Calculated properties

single-layer MoSSe (S side down)/Ti$_{2}$CCl$_{2}$
functional: r²SCAN+rVV10
unrelaxed work of separation W$_{sep}$: 0.308 J/m2
equilibrium interlayer distance d$_{eq}$: 3.16 Å
work function Φ of the contact: 4.62 eV
VL shift on addition of the two-dimensional layer: -0.579 eV

Mg2ZrIr2 (Cmmm)
functional: r2SCAN
principal component of the electric field gradient at the magnesium site: 0.83 ×10²¹ V/m²
η of the EFG at Mg: 0.82
absolute value of the nuclear quadrupole coupling constant of magnesium: 3.97 MHz
highest NQR transition frequency for Mg: 1.08 MHz
principal component of the electric field gradient at the zirconium site: 1.29 ×10²¹ V/m²
η of the EFG at Zr: 0.69

InGaAs$_{2}$(112) [zincblende (110)] on top of InAs(110), lattice match 2
functional: r²SCAN+rVV10 with HSE06 band edges
remark: not checked against measurements
valence band lineup (InGaAs$_{2}$ measured from InAs): 0.06 eV
conduction band lineup (InGaAs$_{2}$ measured from InAs): 0.33 eV

Fe2(TeO3)3 (Pnma)
functional: r²SCAN+U
nearest-neighbour bond length d(Te–O): 1.86 Å
nearest-neighbour bond length d(Fe–O): 1.91 Å

AuIrSe$_{4}$ (P2/m)
functional: r2SCAN
B/G ratio: 1.42
speed of sound (longitudinal): 3.45 km/s
v$_{t}$: 2.08 km/s
mean sound velocity v$_{m}$: 2.30 km/s
Debye temperature T$_{D}$: 244 K
minimum phonon thermal conductivity: 0.54 W/(m·K)

BaSr$_{2}$Al$_{6}$ (P6/mmm)
functional: r2SCAN
n(Ba 5p) per atom summed over filled states: 6.0
barycentre of the filled part of the Ba 5p band referenced to the Fermi energy: -13.48 eV
n(Al 3p) per atom summed over filled states: 2.6
barycentre of the filled part of the Al 3p band referenced to the Fermi energy: -1.72 eV

Au$_{8}$Al$_{2}$Bi (C2/m)
functional: r2SCAN
principal component of the electric field gradient at the aluminum site: -1.26 ×10²¹ V/m²
η of the EFG at Al: 0.37
absolute value of the nuclear quadrupole coupling constant of aluminum: 4.45 MHz
highest NQR transition frequency for Al: 1.30 MHz
principal component of the electric field gradient at the bismuth site: 18.5 ×10²¹ V/m²
η of the EFG at Bi: 0.34

Fr2LiCrCl6 (P-3m1)
functional: r²SCAN+U+rVV10 shifted to the HSE06 gap
n(E ⊥ c) at 589 nm: 1.81
c-axis refractive index at 589 nm: 1.82

Mg$_{2}$Ag$_{5}$Au (Pbam)
functional: r2SCAN
ε′(633 nm): -15
imaginary part of the relative permittivity at 633 nm: 3.2

C10H16ClN (P21)
functional: r²SCAN+rVV10
C46: 1.1 GPa

Ag$_{3}$BiTe$_{4}$ (Pmn2$_{1}$)
functional: r²SCAN+rVV10
G: 6.3 GPa
tensile modulus: 17.9 GPa
ν: 0.43
calculated density: 6.51 g/cm³
bulk modulus (K): 40.4 GPa
A$_{U}$: 0.64

amorphous Fe$_{68}$P$_{14}$Mo$_{12}$C$_{6}$
functional: r2SCAN
remark: a learned potential made the glass
mass density (ρ): 7.486 g/cm³
⟨CN⟩: 11.9
avg. bond length: 2.577 Å
formation energy E$_{f}$: 0.0360 eV/atom

Sb$_{2}$O$_{3}$ (antimony(III) oxide) (P2$_{1}$/c), (010) plane strained biaxially by -3.6%
functional: LDA
energy difference ΔE with respect to the unstrained lattice: 15.21 meV/atom
average of the two in-plane principal stresses (tension taken as positive): -4.240 GPa

Ge$_{3}$As$_{2}$P (C2/m), (20$\bar{1}$) surface plane, outermost layer P, subsurface 2 As
functional: r²SCAN+rVV10
outward displacement of the outermost P atoms relative to the slab centre: 0.00 Å

Ag$_{2}$Te$_{4}$O$_{11}$ (P$\bar{1}$), hole-type charge carriers
functional: r²SCAN with spin–orbit coupling
remark: The holes are so heavy that they may hop rather than move in bands, which the calculation assumes
thermoelectric power at 600 K and a carrier density of 1e+18 cm⁻³: 779 uV/K
thermoelectric power at 600 K and a carrier density of 1e+19 cm⁻³: 581 uV/K
thermoelectric power at 600 K and a carrier density of 1e+20 cm⁻³: 382 uV/K
thermoelectric power at 600 K and a carrier density of 1e+21 cm⁻³: 180 uV/K

AlB2N3 (Imm2), at 6 GPa
functional: HSE06
calculated lowest direct bandgap: 4.790 eV

Nb$_{2}$IrGa$_{3}$ (P6$_{3}$/mmc)
functional: r2SCAN
lightness in the CIE L*a*b* color space: 76
a* value: 2
CIE b*: 0.00
C* (CIELAB color): 2

Sc$_{3}$Cu$_{3}$Zn$_{8}$ (Immm)
functional: r2SCAN
average Bader charge of Sc: 1.55 e
average Bader charge of Cu: -0.36 e
average Bader charge of Zn: -0.45 e

PtTiNb$_{2}$S$_{8}$ (P3m1), (0001) plane strained biaxially by -1.2%
functional: r²SCAN+D3(BJ)
lowest Γ-point phonon frequency excluding acoustic modes (imaginary reported as negative): 21.61 cm^-1

Ta$_{5}$Fe$_{6}$Al (Immm)
functional: r2SCAN
principal component of the electric field gradient at the aluminum site: 0.24 ×10²¹ V/m²
η of the EFG at Al: 0.73
absolute value of the nuclear quadrupole coupling constant of aluminum: 0.837 MHz
highest NQR transition frequency for Al: 0.232 MHz

X2-scandium oxyorthosilicate, electrons in the conduction band
functional: r²SCAN with spin–orbit coupling
thermoelectric power at 300 K and a carrier density of 1e+18 cm⁻³: -687 uV/K
thermoelectric power at 300 K and a carrier density of 1e+19 cm⁻³: -489 uV/K
thermoelectric power at 300 K and a carrier density of 1e+20 cm⁻³: -290 uV/K
thermoelectric power at 300 K and a carrier density of 1e+21 cm⁻³: -92 uV/K

AuCu$_{2}$ (Immm)
functional: LDA
cell volume per atom: 13 Å3/atom

CsBiSe$_{2}$ (R3m)
functional: HSE06
calculated minimum vertical gap between the valence and conduction bands: 1.98 eV
bandgap calculated with spin–orbit coupling (SOC): 1.11 eV
calculated E$_{g}$^dir (with SOC): 1.43 eV

WCoNi (Imm2)
functional: r²SCAN with spin–orbit coupling
μ$_{orb}$ of W (spins ∥ c): 0.000 μB
μ$_{orb}$ of Co (spins ∥ c): 0.108 μB
μ$_{orb}$ of Ni (spins ∥ c): 0.027 μB

amorphous Sc$_{0.9}$Zr$_{0.1}$O$_{1.55}$/4H-SiC insulator-semiconductor interface
functional: r²SCAN with hybrid band edges
remark: a learned potential made the glass
valence band lineup (4H-SiC measured from Sc$_{0.9}$Zr$_{0.1}$O$_{1.55}$): 1.978 eV

larnite (dicalcium silicate)
functional: r2SCAN
principal component of the electric field gradient at the silicon site: 1.51 ×10²¹ V/m²
η of the EFG at Si: 0.66

ZrTi$_{4}$Ni (P4/mmm)
functional: r2SCAN
nearest-neighbour bond length d(Ti–Ni): 2.60 Å
Ti–Ti nearest-neighbor distance: 2.81 Å
Zr–Zr nearest-neighbor distance: 2.98 Å

CaAg$_{2}$P (Cm)
functional: PET-OMat-S (machine-learned potential)
lowest Γ-point phonon frequency excluding acoustic modes (imaginary reported as negative): 50.88 cm^-1

PdPtZn$_{3}$Sn$_{2}$ (P6$_{3}$/mmc)
functional: r2SCAN
C11: 165 GPa
C12: 100 GPa
C13: 75.4 GPa
C33: 191 GPa
C44: 38.7 GPa

Ti$_{2}$VO$_{4}$ (C2/m)
functional: r²SCANh
formation enthalpy: -3.0 eV/atom

LiNbO3-type lithium osmate
functional: r2SCAN
absolute value of the nuclear quadrupole coupling constant of oxygen: 5.29 MHz
highest NQR transition frequency for O: 1.57 MHz

Y$_{2}$PdGa$_{10}$ (I4/mmm)
functional: r2SCAN
formation enthalpy: -0.4 eV/atom